According to r2SCAN+rVV10 with the gap of HSE06, with independent particles, Au2 Hg1 O4 (I41/a, #88) has a film's extinction coefficient k at 633 nm of 0.00 and a film's refractive index n at 633 nm of 2.78.